Simulation summary

Calculations on BaCa2P2 in P-3m1 with r2SCAN+rVV10 yield an E above hull of 0.0 meV/atom, an energy of cohesion of 4.11 eV atom⁻¹ and a ρ_calc of 3.04 g/cc.
Calculations on ScInS2 in P63/mmc with DFT-PBEsol yield a compression modulus of 54 GPa.